DFT results

Compound & Symmetry & Method & Remark & Magnetic moment per formula unit [μB] \\
\hline
Bi₂₅RuO₄₀ & R3, rhombohedral & r²SCAN & the magnetic order is undecided & 3.00 \\